First-principles data

r²SCAN with spin-orbit coupling predicts that InHSeS [Cmc21] has a uniaxial spin fraction at the CB edge (r2SCAN) of 77 %, a spin splitting at the bottom of the conduction band with the r2SCAN meta-GGA of 1 meV, a r2SCAN spin splitting at the valence band maximum of 0.000 meV, a CBM k-linear spin-splitting strength (r2SCAN+SOC) of 0.21 eV Å and a r²SCAN linear spin-splitting constant α_VBM of 0.03 eV Å.